Calculated properties

We ran PBEsol on palladium silicide (Pd₂Si₃) [P4̄c2] and found that its cell volume V is 301.9 Å³ and its number of atoms in the cell is 20. We ran PBEsol on AsIn₆N₄P [P3m1] and found that its conventional cell volume (Z = 1) is 225.0 Å³. We ran r2SCAN+U on copper(II) tantalate [P1̄] and found that its cell volume (9 atoms) is 111.7 Å³. We ran r2SCAN on LiNSr₂Te [P4/mmm] and found that its volume of the unit cell (Z = 1) is 119.1 Å³. When holmium oxyhydroxide [P2₁/m] is calculated with r2SCAN+rVV10, the conventional cell volume (8 atoms) is 85.44 Å³. We ran PBEsol on the Hf-W-Al compound HfWAl [P6̄m2] and found that its volume of the unit cell is 51.86 Å³ and its number of formula units Z is 1. When silver selenide (AgSe) [F4̄3m] is calculated with LDA, the unit cell volume is 192.4 Å³, the number of atoms in the cell is 8 and the volume per atom is 24.05 Å³. We ran PBE on La2YLuO6 [Pm] and found that its volume of the conventional unit cell (Z = 1) is 149.9 Å³. When zinc indium telluride [I4̄] is calculated with HSEsol, the unit-cell volume (14 atoms) is 459.6 Å³. When cesium potassium gold antimonide (CsK₃AuSb) [Cmcm] is calculated with r2SCAN, the unit cell volume (24 atoms) is 921.8 Å³ and the volume per atom is 38.41 Å³. When Cl₂Te₂Zn₃ [I2₁3] is calculated with r2SCAN, the conventional cell volume is 735.3 Å³ and the number of formula units Z is 4. We ran r2SCAN on Ca3TaO4 [Pm-3m] and found that its unit cell volume (8 atoms) is 100.4 Å³. When GeMgO₆SiZn [R3] is calculated with rigid-ion Morse (force field), the unit cell volume (hexagonal axes, 30 atoms) is 284.3 Å³ and the volume per atom is 9.478 Å³. We ran PBEsol on In₂SSe₃Zn [Cm] and found that its unit cell volume (Z = 2) is 361.0 Å³ and its volume per atom is 25.79 Å³. When yttrium scandium nitride (YSc₂N₃) [P3̄m1] is calculated with PBEsol, the conventional cell volume (6 atoms) is 73.23 Å³. We ran vdW-DF3-opt2 on As3Te2 [R-3m] and found that its volume of the unit cell (hexagonal axes) is 380.2 Å³ and its number of atoms in the cell is 15.